r²SCAN gives the (111) surface plane of Co₃Ni intermetallic [No. 221] a r2SCAN E_ads(H₂S, molecular) of -0.51 eV.